First-principles data

According to PBEsol, Zr4N2SbS (P-6m2) (remark: without LO-TO splitting) has a highest phonon wavenumber at q = 0 (without LO–TO splitting) of 518 cm-1.